First-principles data

Al2Ga4PSb5 (Cm)
functional: r²SCAN
unit cell volume (Z = 2): 662.6 Å³

MnBaSb2 (I4/mmm)
functional: SevenNet-l3i5 (machine-learned potential)
remark: not the ground state
unit cell volume: 496.2 Å³
number of atoms in the cell: 16
volume per atom: 31.01 Å³

Al4PAs2Sb (P3m1)
functional: PET-MAD-S 1.6 (machine-learned potential)
unit cell volume: 190.9 Å³
number of formula units Z: 1

Sn2GeSi (Ama2)
functional: GGA-PBEsol
unit-cell volume: 444.2 Å³
number of atoms in the cell: 16
volume per atom: 27.76 Å³

Mg2Au3Sb (P-3m1)
functional: r²SCAN
cell volume (Z = 1): 116.7 Å³

Mg2Hg2SSe3 (R3m)
functional: GGA-PBEsol
unit cell volume (hexagonal axes): 639.3 Å³
number of formula units Z: 3

FeBeB (Pnma)
functional: r²SCAN
unit cell volume (12 atoms): 97.44 Å³

TaMoS4 (P-6m2)
functional: LDA
unit-cell volume (6 atoms): 105.4 Å³

CoMoO5P (Pnma)
functional: r2SCAN+U
unit-cell volume (Z = 4): 377.9 Å³

Pt2In2Te5 (I4/mmm)
functional: r2SCAN+rVV10
cell volume V (18 atoms): 500.6 Å³
volume per atom: 27.81 Å³

AlAu3 (Immm)
functional: optB86b-vdW
cell volume (8 atoms): 135.3 Å³

W3C (Pnma)
functional: GGA-PBEsol
unit-cell volume: 206.0 Å³
number of formula units Z: 4
volume per atom: 12.87 Å³

Zn2Cs2SbP (P-6m2)
functional: r²SCAN
conventional cell volume: 196.2 Å³
number of atoms in the cell: 6

WTa2C3 (P-3m1)
functional: GGA-PBE
unit cell volume: 65.87 Å³
number of atoms in the cell: 6
volume per atom: 10.98 Å³

Mn6SiB2 (Immm)
functional: r²SCAN
unit cell volume: 376.9 Å³
number of atoms in the cell: 36

MoBaAsO6 (P312)
functional: r²SCAN
unit cell volume (9 atoms): 130.7 Å³
volume per atom: 14.52 Å³

α-Fe2O3 (R-3c)
functional: PBE0
volume of the unit cell (hexagonal axes): 300.9 Å³
number of formula units Z: 6

Zn3NiSr3 (C2/m)
functional: r²SCAN
cell volume V (28 atoms): 749.3 Å³

Fe5CrC3 (P2/m)
functional: GGA-PBEsol
cell volume V (18 atoms): 165.2 Å³

Pd2LaMg2 (I4/mmm)
functional: r²SCAN
cell volume: 214.9 Å³
number of formula units Z: 2

Ca2SeSO2 (R3m)
functional: GGA-PBEsol
unit cell volume (hexagonal axes): 334.2 Å³
number of atoms in the cell: 18
volume per atom: 18.56 Å³

Heusler InTiNi2
functional: GGA-PBE
volume of the conventional unit cell: 230.2 Å³
number of atoms in the cell: 16

MoSi2-type PdZr2 (I4/mmm)
functional: GGA-PBEsol
unit cell volume: 116.4 Å³
number of atoms in the cell: 6
volume per atom: 19.41 Å³

ZnCdMg2Se4 (P-42m)
functional: GGA-PBEsol
unit cell volume: 205.5 Å³
number of atoms in the cell: 8

BiSnSbTe4 (R3m)
functional: rev-vdW-DF2
unit cell volume (hexagonal axes): 700.3 Å³
number of formula units Z: 3

AlNa4Ge (P4/nmm)
functional: r²SCAN
conventional cell volume: 354.0 Å³
number of formula units Z: 2

GaLa (Pm-3m)
functional: AM05
unit cell volume (Z = 1): 51.20 Å³
volume per atom: 25.60 Å³

hexagonal-diamond Ge
functional: MS2
unit cell volume: 91.93 Å³
number of atoms in the cell: 4

Gd3CdO (R-3m)
functional: GGA-PBEsol
unit cell volume (hexagonal axes, Z = 3): 326.2 Å³
volume per atom: 21.75 Å³

Sr2HfPtO6 (Fm-3m)
functional: WC
unit-cell volume (Z = 4): 518.6 Å³
volume per atom: 12.96 Å³

SiGe (Pm)
functional: GFN1-xTB (tight binding)
unit cell volume: 370.0 Å³
number of formula units Z: 8
volume per atom: 23.12 Å³

ZrHfCo4Si4 (C2/m)
functional: GGA-PBEsol
unit cell volume: 261.1 Å³
number of atoms in the cell: 20